At the a learned potential, harmonic, at constant volume, on a structure that the potential relaxed and DFT didn't level, K2Nb2Si3O12 in P213, No. 198 shows a harmonic heat capacity at 298 K by a learned potential of 329 J/(mol K).
According to a learned potential, quasi-harmonic to first order, at constant pressure, on a structure that the potential relaxed and DFT didn't, Tb2Rh2In in Immm, No. 71 has a heat capacity at constant pressure at 300 K by a learned potential of 123.5 J/(mol K).